Computed values

We ran LDA on YSbO2F2 (space group #115) and found that its unit cell volume is 77.22 Å³, its number of atoms in the cell is 6 and its volume per atom is 12.87 Å³.

When SiO2 (silicon dioxide) (space group #20) is calculated with r²SCAN, the unit cell volume (24 atoms) is 358.5 Å³.

When Mg2PbS3 (space group P-3m1) is calculated with r²SCAN, the unit cell volume is 122.5 Å³ and the number of atoms in the cell is 6.

When Pb2BaO3 (space group #74) is calculated with GGA-PBEsol, the unit cell volume (Z = 4) is 543.7 Å³ and the volume per atom is 22.65 Å³.

We ran r²SCAN+U on brownmillerite-type AlMnCa2O5 and found that its unit cell volume is 430.6 Å³ and its number of formula units Z is 4.

We ran r²SCAN on Hf6CO (space group P-31c) and found that its unit cell volume is 282.9 Å³ and its number of atoms in the cell is 16.

When ZnPSe3 (space group #148) is calculated with vdW-DF2, the unit cell volume (hexagonal axes, 30 atoms) is 781.6 Å³.

When Ru2Cu2Zn3Cd (space group Fmmm) is calculated with GGA-PBEsol, the unit cell volume is 432.5 Å³ and the number of formula units Z is 4.

When GaCoVRu (space group #216) is calculated with MACE-MPA-0 (machine-learned potential), the unit cell volume (16 atoms) is 205.5 Å³ and the volume per atom is 12.84 Å³.

When CsNbO3 (caesium niobate) (space group #99) is calculated with r²SCAN, the unit cell volume (5 atoms) is 90.30 Å³.

We ran r²SCAN on Au5Pd6Ge (space group #71) and found that its unit cell volume (Z = 2) is 385.0 Å³.

When Sr2HfSnO6 (space group Fm-3m) is calculated with r²SCAN, the unit cell volume is 544.8 Å³ and the number of atoms in the cell is 40.

We ran GGA-PBEsol on SnPb5S6 (space group #12) and found that its unit cell volume is 607.2 Å³ and its number of formula units Z is 2.

We ran r²SCAN on MgCr2O4 (magnesium chromite) (space group #141) and found that its unit cell volume (28 atoms) is 289.2 Å³ and its volume per atom is 10.33 Å³.

We ran r²SCAN+rVV10 on rock salt ytterbium monoselenide (space group #225) and found that its unit cell volume is 193.4 Å³ and its number of atoms in the cell is 8.

When In4RhNiSc2 (space group #38) is calculated with r²SCAN, the unit cell volume is 313.4 Å³, the number of formula units Z is 2 and the volume per atom is 19.59 Å³.

When Ga3BP4 (space group #115) is calculated with MS0, the unit cell volume is 142.8 Å³ and the number of atoms in the cell is 8.

When Fe5Hf (space group #65) is calculated with HSE, the unit cell volume is 170.1 Å³, the number of atoms in the cell is 12 and the volume per atom is 14.18 Å³.

We ran r²SCAN on CaFeC (space group P42/nnm) and found that its unit cell volume is 197.5 Å³ and its number of atoms in the cell is 12.

When Cu8KSe2 (space group #65) is calculated with GGA-PBEsol, the unit cell volume is 336.8 Å³ and the number of formula units Z is 2.

We ran SevenNet-l3i5 (machine-learned potential) on MgCu2-type Al2Sc and found that its unit cell volume (Z = 8) is 436.2 Å³.

We ran GGA-PBEsol on TaNi3 (space group P63/mmc) and found that its unit cell volume is 95.04 Å³, its number of formula units Z is 2 and its volume per atom is 11.88 Å³.

When Sc2Co2Al (space group Immm) is calculated with r²SCAN, the unit cell volume is 158.9 Å³ and the number of atoms in the cell is 10.

When Pd2Bi2Sb (space group R3m) is calculated with r²SCAN, the unit cell volume (hexagonal axes, 15 atoms) is 370.9 Å³.